DFT results

| Formula | Symmetry | Functional | Remark | Result |
|---|---|---|---|---|
| Cr2Ni2AgAu3 | Fmmm, no. 69 | LDA | another spin order may be lower | magnetic moment 8.2 μB per formula unit |
| Ca6SiN2Se | R32 | HSE06 | - | total spin moment 0.00 μB per formula unit |
| Nb4Mn2Ge | Cmmm | r2SCAN | - | total spin moment 0.00 μB per formula unit |
| CsPd2Ti4Te8 | R-3m | r²SCAN+rVV10 | - | total spin moment 0.00 μB/formula unit |
| VCl3 | R-3 | rVV10 | not the ground state | net magnetisation 0.00 μB per formula unit |
| YSbSe3 | P21/m, no. 11 | r²SCAN+rVV10 | - | net magnetic moment per f.u. 0.00 μB |
| Sn2PS | R-3m | r2SCAN | - | total magnetic moment per formula unit 0.00 μB |
| Mn2FeAl3 | P4/mmm, no. 123 | PBEsol | - | magnetic moment 0.00 μB/formula unit |
| Ge8Si15CS48 | P1 | r²SCANh | - | magnetic moment 0.00 μB per formula unit |
| LiBe5(NO2)F12 | P1 | r²SCAN+rVV10 | - | magnetic moment 0.00 μB/formula unit |
| K2NiF4-type Ba2ZrS4 | - | r²SCAN+rVV10 | - | total spin moment per formula unit 0.00 μB |
| MnAu2 | Immm | PBEsol+SOC | another spin order may be lower | total spin moment per formula unit 4.00 μB |
| CaNi4P2 | P42/mnm | r2SCAN | - | net magnetic moment 0.00 μB/formula unit |
| NbO2 | I4/mmm, no. 139 | r²SCANh | - | net magnetisation 0.00 μB per formula unit |
| α-Li3VF6 | - | r²SCAN+U | the magnetic order is undecided | net magnetisation 2.0 μB per formula unit |
| FeTaF6 | Fm-3m, no. 225 | LDA+U | another spin order may be lower | magnetic moment 3.00 μB/formula unit |
| Tm4GaS2 | Cmcm, no. 63 | r2SCAN | 4f moments left out | magnetic moment per formula unit 0.00 μB |
| La2NiGa | P21/m, no. 11 | r2SCAN | - | net magnetic moment 0.00 μB/formula unit |
| Fe2GeO4 | Fd-3m, no. 227 | vdW-DF2 | - | net magnetic moment per f.u. 8.01 μB |
| K2BC3N3 | Fdd2, no. 43 | r²SCAN+rVV10 | - | total spin moment per formula unit 0.00 μB |
| Co2NbGa | P4/mmm | r²SCAN+rVV10 | - | total spin moment 2.05 μB per formula unit |
| half-Heusler ErAuSn | F-43m | r2SCAN | 4f moments left out | total spin moment per formula unit 0.00 μB |
| La2O2(SO4) | C2/c, no. 15 | r2SCAN | - | magnetic moment per formula unit 0.00 μB |
| Bi14O20(SO4) | Cm, no. 8 | r2SCAN | - | magnetic moment per formula unit 0.00 μB |
| Sr2CoReO6 | P21/c | r²SCAN+U | - | magnetic moment 2.0 μB per formula unit |
| Ca2LaSbO6 | P21/c | r2SCAN | - | magnetic moment per formula unit 0.00 μB |
| NiPtCu | P3m1 | revPBE | another spin order may be lower | total spin moment 0.60 μB per formula unit |
| BaMgMnS3 | Cmcm, no. 63 | r2SCAN | - | net magnetic moment per f.u. 0.00 μB |
| IrTe6Cl3 | R-3c, no. 167 | r²SCAN+rVV10 | - | net moment per formula unit 0.00 μB |
| YHf3N5 | P63/mmc, no. 194 | r2SCAN | - | magnetic moment 0.00 μB per formula unit |
| RaNiSi | Cmce, no. 64 | r2SCAN | - | magnetic moment 0.00 μB/formula unit |
| TiCdAl38Sb40 | R3m, no. 160 | r²SCAN+rVV10 | the magnetic order is undecided | net moment per formula unit 0.76 μB |